- PtCoSi2 [Pmn21]: PBEsol unit-cell volume (8 atoms) 105.4 Å³, volume per atom 13.18 Å³
- Li2BeO2 [P2, #3]: r2SCAN unit cell volume (20 atoms) 157.6 Å³
- Mg3Zn8SiTe12 [P1, #1]: HSEsol unit cell volume (24 atoms) 704.9 Å³
- calcite-type AlBO3: PBE0 cell volume V (hexagonal axes, 30 atoms) 236.7 Å³
- Ni2Cu13 [P-1, #2]: MEAM (force field) cell volume V 175.1 Å³, number of formula units Z 1
- Nb2Ga7C [R-3m, #166]: PBEsol unit cell volume (hexagonal axes, Z = 3) 486.6 Å³, volume per atom 16.22 Å³
- Tc6NiSn [P-6m2]: PBEsol cell volume V 113.6 Å³, number of atoms in the cell 8, volume per atom 14.20 Å³
- HfCoGe2 [P4/nmm, #129]: LDA conventional cell volume (8 atoms) 120.2 Å³
- Mg2Ga3CrS8 [R-3m, #166]: r2SCAN volume of the unit cell (hexagonal axes, 42 atoms) 812.3 Å³
- NiMn [R-3m]: MACE-MPA-0 (machine-learned potential) unit cell volume (hexagonal axes) 68.50 Å³, number of formula units Z 3, volume per atom 11.42 Å³
- CuAl7 [Pmmm]: EAM (force field) unit cell volume (8 atoms) 128.6 Å³
- ScAl2Ga2N5 [C2, #5]: PBEsol (remark: doubtful: it relaxed to a cell whose proportions differ from the given one's by over 8%) conventional cell volume 461.9 Å³, number of formula units Z 4
- Ba2FeSnO6 [P4/mmm, #123]: r2SCAN cell volume 132.0 Å³, number of formula units Z 1
- Ba2CuH6 [Cmce, #64]: PET-MAD-S 1.6 (machine-learned potential) conventional cell volume 482.6 Å³, number of atoms in the cell 36
- Na2CuP [Cmcm, #63]: rev-vdW-DF2 unit cell volume 311.7 Å³, number of atoms in the cell 16
- Mg2HgPb [Fm-3m, #225]: LDA unit-cell volume 349.6 Å³, number of formula units Z 4
- HfPtSe4 [P2/m, #10]: PBE+D3(BJ) unit cell volume (Z = 1) 134.4 Å³
- InGa3AsN3 [Pm, #6]: PET-OMAD-S (machine-learned potential) unit cell volume 117.9 Å³, number of formula units Z 1
- Ti3SiC [Pm-3m, #221]: rSCAN volume of the unit cell (5 atoms) 69.49 Å³
- Mg4LaGa3 [P4/mmm, #123]: MS1 unit-cell volume (8 atoms) 182.2 Å³
- Ti3TaMoAl [I4/mmm, #139]: OFR2 unit cell volume (24 atoms) 390.6 Å³
- Sr4Zn2SiSb3 [Cm]: PBEsol unit cell volume 594.6 Å³, number of atoms in the cell 20, volume per atom 29.73 Å³
- Cu2HgTiTe4 [P-42m]: r2SCAN unit cell volume 233.4 Å³, number of atoms in the cell 8
- Pb3SnS4 [Cmmm, #65]: MACE-MPA-0 (machine-learned potential) volume of the unit cell (Z = 2) 427.5 Å³
- Ga3Pt2 [P-3m1, #164]: MS-B86bl unit cell volume 81.42 Å³, number of formula units Z 1
- LaPd2Be2C [I4/mmm, #139]: r2SCAN unit cell volume (Z = 2) 178.6 Å³
- CoRu2Al3 [P-3m1, #164]: PET-OMat-S (machine-learned potential) conventional cell volume (Z = 1) 77.89 Å³
- EuZn5 [P6/mmm]: r2SCAN volume of the conventional unit cell (Z = 1) 104.9 Å³, volume per atom 17.49 Å³
- Ba3Ni3As4 [C2]: r2SCAN unit cell volume 4098 Å³, number of formula units Z 16, volume per atom 25.61 Å³
- YbAlSi [P-6m2, #187]: r2SCAN volume of the unit cell (3 atoms) 61.44 Å³
- Rb2Li2ThO4 [C2/m]: r2SCAN conventional cell volume 290.3 Å³, number of atoms in the cell 18
- Cu2S [Cmc21]: r2SCAN cell volume V 193.0 Å³, number of atoms in the cell 12